Simulation summary

At the r2SCAN meta-GGA level, GdScO₃ (gadolinium scandate) in Imma shows an E above hull of 54 meV per atom, a cohesive energy Ec of 7.06 eV atom⁻¹ and a crystal density of 6.55 g cm⁻³. When GdScO3 (perovskite, Pnma) is measured, the density is 6.638 g/cm³ (from unit-cell volume).
According to r2SCAN meta-GGA, V₄SnC₂Sb in P-6m2 has a lightness (L*) of 76, a CIELAB a* (+ red, − green) of 2, a b* value of 5 and a CIELAB chroma C* of 5.
According to r2SCAN meta-GGA, Sr2LaBiO6 in P21/c has a Pugh's ductility index (B/G) of 2.19, a longitudinal sound velocity of 5.40 km/s, a vt of 2.88 km/s, an average acoustic velocity of 3.21 km/s, a characteristic Debye temperature Θ of 380 K and a glass limit of κ_lat of 0.98 W/m-K.
According to r²SCAN+U+rVV10, Tl₂CuCdCl₆ in I4/m has an electric field gradient (EFG) Vzz at cadmium nuclei of -8.34 ×10²¹ V/m² and an asymmetry parameter of the electric field gradient at Cd of 0.02.
According to r2SCAN meta-GGA, BeGe₂B₂O₈ in I4₁/acd has an enthalpy of formation of -2.17 eV atom⁻¹.
At the r2SCAN meta-GGA level, CuAu2F8 in P21/c shows an elastic tensor component C44 of 14.1 GPa, an elastic tensor component C55 of 6.0 GPa, an elastic tensor component C66 of 17.7 GPa, an elastic tensor component C15 of 4.4 GPa, an elastic tensor component C25 of 2.8 GPa and an elastic tensor component C35 of 3.3 GPa.
At the TM level, VPd₆In in P4/mmm (at 10 GPa) shows a magnetic moment of 0.06 μB per atom.
According to HSE06 hybrid DFT, Ag15GaRhSn7Se8S16 in P1 has a calculated band gap of 1.08 eV.